Eu₂O₂Te (I4/mmm, tetragonal); DFT-r2SCAN; magnetic moment 2.44 μB per atom
ScGdRb₂O₄ (P2/m, monoclinic); PBEsol, at the ground state's structure; estimated E_C − E_5d(Ce³⁺) 0.05 eV
TiGd₂O₅ (Pnma, orthorhombic); r2SCAN+U (remark: the magnetic order is undecided); magnetic moment 0.00 μB per atom
AgPd4NiSn2 (Amm2); DFT-r2SCAN (remark: doubtful: it includes the strain energy of another functional's geometry); formation energy from the elements -0.30 eV atom⁻¹
Sc3Cu2Al4 (C2/m); DFT-r2SCAN; Fermi-level DOS projected onto Sc 3d orbitals (per eV per Sc atom) 1.13; Fermi-level DOS projected onto Cu 3d orbitals (per eV per Cu atom) 0.16; Fermi-level DOS projected onto Al 3p orbitals (per eV per Al atom) 0.32
Sr4Al6MoO16 (I-4m2); DFT-r2SCAN; volume 15.7 A^3/atom
PdNa₂Se₂ (Cmc2₁, orthorhombic); DFT-r2SCAN; average Bader volume of Na 9.9 Å^3; average Bader volume of Pd 23.3 Å^3; average Bader volume of Se 34.7 Å^3
AlCuO₂ (P6₃/mmc, hexagonal), temperature: 300; Boltzmann equation in PET-MAD, on a structure that the potential relaxed and DFT didn't; MLIP-BTE ⟨κ_lat⟩ at 300 K 57.07 W m⁻¹ K⁻¹; κ_ph at 300 K along the most thermally conductive direction, from the BTE using a machine learning potential (MLP) 66.19 W m⁻¹ K⁻¹; smallest eigenvalue of κ_lat (ML potential, phonon BTE, T = 300 K) 52.51 W m⁻¹ K⁻¹; max-to-min anisotropy ratio of the phonon thermal conductivity at 300 K from BTE calculations with a machine-learned force field 1.26; average isotopically pure lattice thermal conductivity at 300 K (BTE, machine-learning potential) 58.39 W m⁻¹ K⁻¹; phonon ⟨Γ/ω⟩ at 300 K (MLIP, BTE) 0.90 %; vs measured: AlCuO2 (delafossite, R-3m): thermal conductivity = 3.5 W/(m K) (298 K)